DFT results

LaCu3Si2 (P6/mmm) was studied in PBE, where its unit cell volume (6 atoms) equals 97.80 Å³.

Within MACE-MPA-0 (machine-learned potential), VNbZr2N4 (P1, #1) is found to have a cell volume (Z = 1) of 89.68 Å³.

Ba2Pd4AgGe3 (P-4m2) was studied in r2SCAN, where its cell volume V (Z = 1) equals 213.9 Å³.

NiZrSi3 (Cmmm, #65) was studied in r2SCAN, where its cell volume (20 atoms) equals 299.0 Å³.

Within SevenNet-l3i5 (machine-learned potential), Pd2CuSn3 (R-3c, #167) is found to have a unit cell volume (hexagonal axes, Z = 6) of 731.0 Å³.

Within r2SCAN, Ni2Co3 (R-3m, #166) is found to have a unit cell volume (hexagonal axes) of 159.3 Å³, a number of formula units Z of 3 and a volume per atom of 10.62 Å³.

Nd2ONCl (P3m1, #156) was studied in r2SCAN, where its unit-cell volume (5 atoms) equals 99.25 Å³ and its volume per atom equals 19.85 Å³.

Within r2SCAN, Zr3IrGa5 (P-62m) is found to have a cell volume of 155.9 Å³, a number of formula units Z of 1 and a volume per atom of 17.32 Å³.

Within rev-vdW-DF2, NbAs (I41md, #109) is found to have a unit cell volume of 143.2 Å³ and a number of atoms in the cell of 8.

Within r2SCAN, TiSnPb2O6 (Pmm2, #25) is found to have a conventional cell volume of 132.4 Å³ and a number of atoms in the cell of 10.

InAl7P8 (P-3m1, #164) was studied in PBEsol, where its unit cell volume equals 264.5 Å³, its number of formula units Z equals 1 and its volume per atom equals 16.53 Å³.

GaAl3In2As4P2 (Cm, #8) was studied in r2SCAN, where its cell volume V (Z = 2) equals 570.9 Å³.

Cs3KTe2Cl8I4 (P-4m2) was studied in PBEsol, where its volume of the conventional unit cell equals 636.1 Å³ and its number of formula units Z equals 1.

TlNa2PSe4 (I-42m, #121) was studied in r2SCAN, where its volume of the conventional unit cell equals 454.1 Å³ and its number of formula units Z equals 2.

Within GFN1-xTB (tight binding), Al2Ga2InP5 (Imm2, #44) is found to have a unit cell volume (20 atoms) of 452.6 Å³.

Within r2SCAN, LaAuO2 (P63/mmc, #194) is found to have a cell volume of 127.9 Å³, a number of atoms in the cell of 8 and a volume per atom of 15.99 Å³.